Computed values

Formula; Space group; Theory; Result
Ca2MgO3; P-3m1; SG4; "lowest Γ-point phonon frequency excluding acoustic modes (imaginary reported as negative) 162.8 1/cm; average high-frequency dielectric constant 3.770; directionally averaged long-wavelength refractive index 1.942; extraordinary minus ordinary refractive index -0.003"
BaCaZnBi2; Cmc21; PET-OMat-S (machine-learned potential); "lowest Γ-point phonon frequency excluding acoustic modes (imaginary reported as negative) 40.00 1/cm; lattice thermal conductivity at 300 K, averaged over x, y and z 1.115 W/m·K; directionally averaged lattice thermal conductivity at 300 K without isotope scattering 1.121 W/m·K"